{"compound": "Eu2CN2O2", "space_group": "P-3m1", "method": "PBEsol", "unit-cell volume [Å³]": 101.7, "number of formula units Z": 1, "volume per atom [Å³]": 14.53}
{"compound": "Rb2SbSnH", "space_group": "P2_1/m", "method": "PET-OMat-S (machine-learned potential)", "unit-cell volume [Å³]": 364.3, "number of atoms in the cell": 10, "volume per atom [Å³]": 36.43}
{"compound": "ZrSnS4", "space_group": "P2/m", "method": "PBE+D3(BJ)", "cell volume (Z = 1) [Å³]": 134.0, "volume per atom [Å³]": 22.33}
{"compound": "GaBNP", "space_group": "Pmc2_1", "method": "r2SCAN", "cell volume V (Z = 2) [Å³]": 94.56}
{"compound": "GeSSe", "space_group": "P1", "method": "PET-OMat-S+D3(BJ) (machine-learned potential)", "unit-cell volume [Å³]": 294.5, "number of atoms in the cell": 12}
{"compound": "Bi2S3", "space_group": "R-3m", "method": "LDA", "cell volume V (hexagonal axes, 15 atoms) [Å³]": 366.3}
{"compound": "Pd4Se5S3", "space_group": "R3", "method": "r2SCAN", "unit cell volume (hexagonal axes) [Å³]": 689.9, "number of formula units Z": 3}
{"compound": "Ni(C4H6N8)(N3)2", "space_group": "P-1", "method": "r2SCAN", "volume of the conventional unit cell (50 atoms) [Å³]": 512.0, "volume per atom [Å³]": 10.24}
{"compound": "Al3As2Sb", "space_group": "Imm2", "method": "LDA", "unit cell volume [Å³]": 290.5, "number of formula units Z": 2}
{"compound": "Ti3Sn2N5", "space_group": "C2/m", "method": "PET-OMat-S (machine-learned potential)", "unit-cell volume (20 atoms) [Å³]": 251.5}
{"compound": "Ag2AuIn", "space_group": "P4/mmm", "method": "r2SCAN", "unit cell volume [Å³]": 73.58, "number of formula units Z": 1, "volume per atom [Å³]": 18.39}
{"compound": "Cs3AuSeS", "space_group": "R3c", "method": "PBEsol", "volume of the unit cell (hexagonal axes) [Å³]": 1467, "number of formula units Z": 6}
{"compound": "CsGa7", "space_group": "R-3m", "method": "r2SCAN+rVV10", "unit-cell volume (hexagonal axes, 48 atoms) [Å³]": 1084}
{"compound": "Rh2ZrIn", "space_group": "Fm-3m", "method": "r2SCAN", "unit cell volume [Å³]": 271.2, "number of atoms in the cell": 16}
{"compound": "Ca2Sr2SiGe", "space_group": "P-4m2", "method": "HSE06", "unit cell volume [Å³]": 204.7, "number of formula units Z": 1, "volume per atom [Å³]": 34.12}
{"compound": "BiSbTe2I2", "space_group": "Pm", "method": "HSE06+D3", "unit-cell volume (Z = 1) [Å³]": 225.7}
{"compound": "Sr2Cu2ThSe5", "space_group": "C2/m", "method": "r2SCAN+rVV10", "unit-cell volume [Å³]": 493.4, "number of atoms in the cell": 20}
{"compound": "Eu2Ir3Pt", "space_group": "R-3m", "method": "r2SCAN", "conventional cell volume (hexagonal axes, 18 atoms) [Å³]": 335.4}
{"compound": "KInClBr", "space_group": "Amm2", "method": "optB88-vdW", "unit-cell volume (Z = 2) [Å³]": 253.4}
{"compound": "Hf4CS", "space_group": "R3m", "method": "r2SCAN", "unit cell volume (hexagonal axes, Z = 9) [Å³]": 948.8, "volume per atom [Å³]": 17.57}
{"compound": "SrIrNi", "space_group": "Imma", "method": "r2SCAN", "unit cell volume (Z = 4) [Å³]": 213.7}
{"compound": "Hf2WIn", "space_group": "P4/mmm", "method": "r2SCAN", "volume of the unit cell [Å³]": 79.85, "number of formula units Z": 1}
{"compound": "PdSn", "space_group": "P63/mmc", "method": "PET-OMat-S (machine-learned potential)", "unit cell volume (4 atoms) [Å³]": 82.86}
{"compound": "Th2SiN4", "space_group": "Fddd", "method": "r2SCAN", "unit cell volume (Z = 8) [Å³]": 839.4}